First-principles data

compound & symmetry & case & theory & result \\
\hline
L12 VAl3 & Pm-3m & - & r2SCAN & modulus of rigidity 71 GPa; E-modulus 174 GPa \\
La$_2$Ir$_3$CuSn$_4$ & P$\bar{4}$m2, no. 115 & - & r2SCAN & atomic volume 22.0 A^3/atom \\
yttrium carbonate & I2$_1$3, no. 199 & interstitial H atom (H$_\text{i}$) & r²SCAN with HSE06 band edges & charge-state transition level (+1/-1) referenced to the VBM 4.05 eV; charge-state transition level (+1/-1) under the CBM 3.68 eV \\
InGa2AlSe6 & C2/c & - & r²SCAN+rVV10 & E$_{hull}$ 68 meV per atom; E$_{coh}$ per atom 3.57 eV per atom; ρ 5.31 g/cm^3 \\
Zr5RuRh4 & P4/mmm & - & r2SCAN & ε$_2$ at 3 eV excluding the intraband (Drude) term 13; ε$_2$ at 5 eV excluding the intraband (Drude) term 12 \\
Ti2NiPtAl2 & P-6m2 & - & r2SCAN & aluminum 3p occupation number per atom 2.5; DOS-weighted average of E − E$_F$ over occupied Al 3p states -3.30 eV \\
Sc$_6$PuO$_{12}$ & R$\bar{3}$, no. 148 & - & r2SCAN & E$_{hull}$ 17 meV per atom; E$_{coh}$ per atom 6.83 eV per atom; ρ 5.23 g/cm^3; energy of formation including the spin-orbit interaction -3.624 eV per atom \\
Er2B2O5Cl2 & Pbam & - & r2SCAN & Er a-axis RMS displacement at 298 K 0.072 angstrom; b-axis RMS displacement of Er at 298 K 0.069 angstrom; root mean square atomic displacement (Er, ∥ c, 298 K) 0.116 angstrom; B a-axis RMS displacement at 298 K 0.075 angstrom; b-axis RMS displacement of B at 298 K 0.073 angstrom; root mean square atomic displacement (B, ∥ c, 298 K) 0.124 angstrom \\
BaSiAs$_2$ & I$\bar{4}$2d, no. 122 & - & r²SCAN+rVV10 & F$_{vib}$(50 K) 32 meV per atom; F$_{vib}$(100 K) 27 meV per atom; F$_{vib}$(200 K) 5 meV per atom; F$_{vib}$(298 K) -28 meV per atom; F$_{vib}$(600 K) -169 meV per atom; F$_{vib}$(1000 K) -415 meV per atom \\
Ca$_3$Ag$_3$Ga$_8$ & Immm, no. 71 & - & r2SCAN & DOS at the Fermi level 0.26 per eV per atom \\
Ni$_5$AgGa$_4$ & P4/mmm, no. 123 & - & r2SCAN & formation energy -0.27 eV per atom \\
SrAuAs & P6$_3$/mmc, no. 194 & - & r2SCAN & formation energy -1.06 eV per atom \\